Calculated properties

formula, symmetry, functional, remark, result
scheelite-type ScVO4, I41/a, r²SCAN, -, cell volume V (24 atoms) 249.9 Å³
La5Ge3, P63/mcm, r²SCAN, -, cell volume V (16 atoms) 491.2 Å³
YAl3B2N6, P3m1, GGA-PBE, -, cell volume V 122.6 Å³; number of atoms in the cell 12
SrZn6, P4/mmm, rMS-RPBEl, -, cell volume V 141.8 Å³; number of atoms in the cell 7; volume per atom 20.25 Å³
HfTe2, P6_3mc, rev-vdW-DF2, -, cell volume V 182.5 Å³; number of formula units Z 2
ZrCI, C2/m, r2SCAN+rVV10, -, cell volume V 254.9 Å³; number of formula units Z 4; volume per atom 21.24 Å³
WRe3O8, P2, r²SCAN, -, cell volume V (12 atoms) 126.1 Å³
RhGe, Pnma, r²SCAN, -, cell volume V (Z = 4) 121.0 Å³; volume per atom 15.12 Å³
Cu8Ga7RuO16, P1, r²SCAN, -, cell volume V 375.4 Å³; number of formula units Z 1
CsNaSi2, C2/c, r²SCAN, -, cell volume V 1081 Å³; number of atoms in the cell 32
BaCaMn4P4, Pm, GGA-PBEsol, doubtful, cell volume V 167.0 Å³; number of atoms in the cell 10
TiClF3, C2/m, r2SCAN+rVV10, -, cell volume V 658.8 Å³; number of formula units Z 8; volume per atom 16.47 Å³
KNaTiF6, P312, HSE, -, cell volume V 152.4 Å³; number of atoms in the cell 9
Hf7ZrO4, Cm, GGA-PBEsol, -, cell volume V 360.3 Å³; number of formula units Z 2; volume per atom 15.01 Å³
Bi4SeS2, R-3m, r2SCAN+rVV10, -, "cell volume V (hexagonal axes, Z = 3) 611.7 Å³; volume per atom 29.13 Å³"
MgCu2O3, Pmmn, GGA-PBE, -, cell volume V (Z = 2) 125.4 Å³; volume per atom 10.45 Å³
TaNb, Fd-3m, r²SCAN, -, cell volume V (16 atoms) 288.8 Å³
SrGa2In2, Imm2, PET-OMat-S (machine-learned potential), -, cell volume V 262.1 Å³; number of atoms in the cell 10; volume per atom 26.21 Å³
TiIn3O6, R3, SevenNet-l3i5 (machine-learned potential), -, cell volume V (hexagonal axes) 383.8 Å³; number of formula units Z 3
NbTa2Ge2Si4, C222, r²SCAN, -, cell volume V 269.8 Å³; number of atoms in the cell 18
CaAuGa6, P4/mmm, MACE-MPA-0 (machine-learned potential), -, cell volume V 164.1 Å³; number of atoms in the cell 8
SiGe5Sb8, Pm, GGA-PBEsol, -, cell volume V 453.1 Å³; number of formula units Z 1
Zn2AsBr, R3m, r2SCAN+rVV10, -, "cell volume V (hexagonal axes, 12 atoms) 297.4 Å³"
Li2CuF4, P2/c, r²SCAN, -, cell volume V 142.2 Å³; number of atoms in the cell 14